formula & symmetry & method & remark & formation energy from the elements [eV per atom] \\
\hline
KZrF5 & Immm & SG4 & doubtful: it includes the strain energy of another functional's geometry & -3.45 \\